{"formula": "Ge3Si", "sg": "R3m", "xc": "GGA-PBEsol", "volume of the conventional unit cell (hexagonal axes) [Å³]": 266.3, "number of formula units Z": 3}
{"formula": "NbCl4 (niobium(IV) chloride)", "sg": "C2/m", "xc": "MACE-MPA-0+D3(BJ) (machine-learned potential)", "conventional cell volume [Å³]": 504.5, "number of atoms in the cell": 20, "volume per atom [Å³]": 25.23}
{"formula": "Cs2Ge2O3", "sg": "R-3m", "xc": "GAM", "volume of the unit cell (hexagonal axes, Z = 3) [Å³]": 547.8}
{"formula": "CdIn2SiO6", "sg": "P4/mmm", "xc": "GGA-PBE", "unit cell volume (10 atoms) [Å³]": 122.5, "volume per atom [Å³]": 12.25}
{"formula": "NdSCl", "sg": "P4/nmm", "xc": "SevenNet-0 (machine-learned potential)", "cell volume V (6 atoms) [Å³]": 136.1, "volume per atom [Å³]": 22.69}
{"formula": "VFeB", "sg": "P-62m", "xc": "r²SCAN", "unit cell volume (9 atoms) [Å³]": 85.41}
{"formula": "PbAg2Se2", "sg": "P-3m1", "xc": "GGA-PBEsol", "unit cell volume [Å³]": 118.0, "number of formula units Z": 1}
{"formula": "PtPdSe4", "sg": "C2/m", "xc": "rev-vdW-DF2", "unit-cell volume [Å³]": 268.3, "number of formula units Z": 2}
{"formula": "GaAl2NSb2", "sg": "Imm2", "xc": "PET-OMAD-S (machine-learned potential)", "cell volume V [Å³]": 256.4, "number of formula units Z": 2}
{"formula": "AuAgSi4P4", "sg": "P2/c", "xc": "GGA-PBEsol", "cell volume [Å³]": 400.6, "number of atoms in the cell": 20, "volume per atom [Å³]": 20.03}
{"formula": "Ba2CaLaTe4", "sg": "P2/m", "xc": "r²SCAN", "volume of the unit cell [Å³]": 304.7, "number of atoms in the cell": 8}
{"formula": "Li3P", "sg": "Fm-3m", "xc": "r²SCAN", "volume of the conventional unit cell (Z = 4) [Å³]": 208.5, "volume per atom [Å³]": 13.03}
{"formula": "CuBe2AlO4", "sg": "P-3m1", "xc": "r²SCAN", "cell volume [Å³]": 66.32, "number of atoms in the cell": 8, "volume per atom [Å³]": 8.290}
{"formula": "YScAg4", "sg": "P4/mmm", "xc": "GGA-PBEsol", "unit cell volume [Å³]": 115.5, "number of formula units Z": 1}
{"formula": "MnPtNi2", "sg": "Pmm2", "xc": "SevenNet-0 (machine-learned potential)", "unit cell volume (Z = 1) [Å³]": 50.05}
{"formula": "Ba2CuMoO6", "sg": "C2", "xc": "r2SCAN+U", "unit cell volume (40 atoms) [Å³]": 555.2, "volume per atom [Å³]": 13.88}
{"formula": "ScInCO", "sg": "R-3m", "xc": "GGA-PBEsol", "cell volume (hexagonal axes, 24 atoms) [Å³]": 328.8}
{"formula": "GeBiSbTe4", "sg": "P2", "xc": "GGA-PBE", "cell volume [Å³]": 478.2, "number of atoms in the cell": 14}
{"formula": "Mo2Ni", "sg": "I4/mcm", "xc": "r²SCAN", "volume of the conventional unit cell (Z = 4) [Å³]": 167.8, "volume per atom [Å³]": 13.98}
{"formula": "Pb2Ta2O7 (lead pyrotantalate)", "sg": "C2/m", "xc": "MACE-MPA-0 (machine-learned potential)", "remark": "doubtful: it relaxed to a cell whose proportions differ from the given one's by over 8%", "unit cell volume [Å³]": 417.4, "number of atoms in the cell": 22}
{"formula": "Ti2Pt", "sg": "I4/mmm", "xc": "HSE", "cell volume V (6 atoms) [Å³]": 94.49}
{"formula": "Cd2SSe", "sg": "P4/mmm", "xc": "SevenNet-l3i5 (machine-learned potential)", "unit cell volume [Å³]": 89.49, "number of formula units Z": 1}
{"formula": "ScZnAlSn", "sg": "Pmmm", "xc": "LDA", "conventional cell volume [Å³]": 70.69, "number of atoms in the cell": 4, "volume per atom [Å³]": 17.67}
{"formula": "EuYTl2", "sg": "P4/mmm", "xc": "r²SCAN", "unit cell volume [Å³]": 115.8, "number of atoms in the cell": 4, "volume per atom [Å³]": 28.96}